r²SCAN gives Ni2PdPt (space group P4/mmm) a worst-axis resistivity scaling figure of merit ρ_0 × λ of 6.10 ×10⁻¹⁶ Ω m² and a degree of spin polarization of the current of 14 %.
r²SCAN gives MnScZn17 (space group R3m) a worst-axis resistivity scaling figure of merit ρ_0 × λ of 21.5 ×10⁻¹⁶ Ω m² and a degree of spin polarization of the current of -5 %.
r²SCAN predicts that LaSi3Sr (space group Cmcm) has a worst-axis resistivity scaling figure of merit ρ_0 × λ of 52.7 ×10⁻¹⁶ Ω m².
r²SCAN predicts that Y3IrAg (space group Fmmm) has a worst-axis resistivity scaling figure of merit ρ_0 × λ of 31.5 ×10⁻¹⁶ Ω m².
r²SCAN predicts that Co2Ni9Zn (space group P4/mmm) has a worst-axis resistivity scaling figure of merit ρ_0 × λ of 11.1 ×10⁻¹⁶ Ω m² and a degree of spin polarization of the current of 59 %.
r²SCAN gives As4Ca3Pd7 (space group C2/m) a worst-axis resistivity scaling figure of merit ρ_0 × λ of 38.8 ×10⁻¹⁶ Ω m².
r²SCAN gives Al2Pt2Zn (space group P4/mbm) a worst-axis resistivity scaling figure of merit ρ_0 × λ of 15.7 ×10⁻¹⁶ Ω m².
r2SCAN+rVV10 gives Bi8Ni3Y4 (space group P-4m2) a worst-axis resistivity scaling figure of merit ρ_0 × λ of 89.6 ×10⁻¹⁶ Ω m².
r²SCAN predicts that AuCu2Pd2 (space group C2/m) has a worst-axis resistivity scaling figure of merit ρ_0 × λ of 14.3 ×10⁻¹⁶ Ω m².
r2SCAN+rVV10 gives La2PdPtSb2 (space group P3m1) a worst-axis resistivity scaling figure of merit ρ_0 × λ of 295 ×10⁻¹⁶ Ω m².
r²SCAN gives Al9LaPt2 (space group I4_1/amd) a worst-axis resistivity scaling figure of merit ρ_0 × λ of 40.9 ×10⁻¹⁶ Ω m².
r²SCAN gives SbTi2 (space group Pnma) a worst-axis resistivity scaling figure of merit ρ_0 × λ of 25.3 ×10⁻¹⁶ Ω m².
r²SCAN predicts that Co3Fe2Pt2 (space group C2/m) has a worst-axis resistivity scaling figure of merit ρ_0 × λ of 14.3 ×10⁻¹⁶ Ω m² and a degree of spin polarization of the current of 62 %.
r²SCAN gives Co2ScZr (space group P4/mmm) a worst-axis resistivity scaling figure of merit ρ_0 × λ of 14.3 ×10⁻¹⁶ Ω m² and a degree of spin polarization of the current of 56 %.
r2SCAN+rVV10 gives GdSbSc (space group P4/nmm) a worst-axis resistivity scaling figure of merit ρ_0 × λ of 321 ×10⁻¹⁶ Ω m² and a degree of spin polarization of the current of 17 %.
r²SCAN predicts that GaNiZn (space group Pmmm) has a worst-axis resistivity scaling figure of merit ρ_0 × λ of 12.5 ×10⁻¹⁶ Ω m².
r²SCAN gives AlRu2Si (space group P4/mmm) a worst-axis resistivity scaling figure of merit ρ_0 × λ of 10.4 ×10⁻¹⁶ Ω m².
r²SCAN gives Ni3Zn2In (space group P4/mmm) a worst-axis resistivity scaling figure of merit ρ_0 × λ of 10.0 ×10⁻¹⁶ Ω m².
r²SCAN gives Al2NOTi4 (space group P-3m1) a worst-axis resistivity scaling figure of merit ρ_0 × λ of 28.7 ×10⁻¹⁶ Ω m².
r²SCAN predicts that Sc2Si2Zr (space group P4/mbm) has a worst-axis resistivity scaling figure of merit ρ_0 × λ of 20.8 ×10⁻¹⁶ Ω m².
r²SCAN gives BaGa2Pt2 (space group P2_1/c) a worst-axis resistivity scaling figure of merit ρ_0 × λ of 51.7 ×10⁻¹⁶ Ω m².
r²SCAN predicts that Gd2Ge5Ru3 (space group Ibam) has a worst-axis resistivity scaling figure of merit ρ_0 × λ of 207 ×10⁻¹⁶ Ω m².
r²SCAN predicts that Al5FeNi4 (space group P4/mmm) has a worst-axis resistivity scaling figure of merit ρ_0 × λ of 17.6 ×10⁻¹⁶ Ω m².
r²SCAN gives Rh4Sc3Ta (space group P4/mmm) a worst-axis resistivity scaling figure of merit ρ_0 × λ of 14.9 ×10⁻¹⁶ Ω m².